Calculated properties

crystal	space group	method	result
IrNiAs	P4/nmm, No. 129	PET-OMat-S (machine-learned potential)	volume of the conventional unit cell 81.50 Å³; number of formula units Z 2
Rb2SnCl4I2	I4/mmm	MACE-MPA-0 (machine-learned potential)	volume of the unit cell 661.9 Å³; number of formula units Z 2; volume per atom 36.77 Å³
BaY$_2$Ag$_3$	P4/mmm, No. 123	GGA-PBEsol	unit cell volume 153.2 Å³; number of atoms in the cell 6
CBrN	R3m, No. 160	HSE06+D3	unit cell volume (hexagonal axes) 215.2 Å³; number of atoms in the cell 9; volume per atom 23.91 Å³
Ru2SiO6	P21	r²SCAN	unit cell volume 789.1 Å³; number of atoms in the cell 72
CuPd$_2$In$_3$	P$\bar{3}$m1, No. 164	HSE12s	unit cell volume (6 atoms) 103.9 Å³
La$_3$SbBiAs	C2/c, No. 15	r²SCAN	unit cell volume (24 atoms) 815.3 Å³
Zr$_6$PdBi$_2$	P$\bar{6}$2m, No. 189	r²SCAN	conventional cell volume 204.8 Å³; number of atoms in the cell 9; volume per atom 22.75 Å³
In$_2$Ga$_3$AlSb$_6$	Pmm2, No. 25	PET-OMat-S (machine-learned potential)	volume of the conventional unit cell 385.8 Å³; number of formula units Z 1
AgIn	P$\bar{3}$m1, No. 164	GGA-PBE	unit-cell volume 88.16 Å³; number of atoms in the cell 4
Au$_2$ZnGa$_2$	P$\bar{3}$m1, No. 164	MS0	unit-cell volume (5 atoms) 86.37 Å³
MgAl$_2$Te$_4$	R$\bar{3}$m, No. 166	r²SCAN+rVV10	conventional cell volume (hexagonal axes) 649.7 Å³; number of atoms in the cell 21